Calculated properties

With DFT-r2SCAN, we obtain for the (001) surface of Sc5SeS5 [C2/m] (ending in Sc over S) an E_vac − EF of 2.56 eV.
Calculations on PbSbO(PO4) [P-1, No. 2] with DFT-HSE06 yield a calculated band gap of 3.97 eV.
Calculations on ScTaB4 [P6/mmm, No. 191] with DFT-r2SCAN yield a density of states at the Fermi level with spin-orbit coupling of 0.14 per eV per atom and an E_coh with spin-orbit coupling of 6.98 eV per atom.
With r2SCAN+rVV10, we obtain for RbEu2Br5 [I4/mcm, No. 140] an electron density-of-states effective mass of 0.75 m_0, a 300 K effective density of conduction-band states NC of 1.6e+19 per cm³, a ΔE to next CB (same spin) of 0.49 eV, an energy of the opposite-spin conduction band minimum above the CBM of 0.72 eV, a hole density-of-states effective mass of 48 m_0 and a 300 K effective density of valence-band states NV of 8.3e+21 per cm³.
With DFT-r2SCAN, we obtain for BaGeSi [P213, No. 198] an E(VB) − E(VB−1) of 0.43 eV.
Calculations on CsSmGeSe4 [P212121] with r2SCAN+rVV10 yield a frequency of the most intense Raman mode above 50 cm⁻¹ of 217 cm-1, a Raman scattering efficiency of the strongest peak above 50 cm⁻¹ of 2502.4 10⁻⁹ per cm and steradian, a combined scattering efficiency of all Raman peaks above 50 cm⁻¹ (longitudinal optical phonons omitted) of 5273.6 10⁻⁹ per cm and steradian, a fraction of the total integrated Raman intensity in the strongest peak of 47 % and a maximum zone-center phonon frequency without the nonanalytic correction of 306 cm-1.
With DFT-r2SCAN, we obtain for Ti6C2O3N [C2/m] an unscreened Drude plasma energy of 5.20 eV, a minimum unscreened plasma energy over polarizations of 2.84 eV, a position of the lowest plasmon resonance of 12.11 eV, a quasi-static Q_LSPR (−ε1/ε2) at 633 nm of 0.27, a solar absorptance αs (opaque) of 35 % and a visible transmittance T_vis at a film thickness of 10 nm of 34 %.
Calculations on RbSr2O6I [R-3, No. 148] with TASK yield a hole effective mass (harmonic mean over directions) of 3.022 m_0.
With r2SCAN and r2SCAN+rVV10, we obtain for HgCN2 [P21/c, No. 14] a low-frequency dielectric constant of 11.2.
Calculations on Pb3WO6 [C2/m, No. 12] with HSEsol yield an electron effective mass m* of 0.56 m_0.
With DFT-r2SCAN, we obtain for SrIrIn2Ga2 [Pmma, No. 51] a magnitude of the In quadrupole coupling constant of 171 MHz and a highest NQR transition frequency for In of 28.4 MHz.
With DFT-PBEsol, we obtain for In3GaNSb3 [Pm] a ΔEf of 0.14 eV per atom.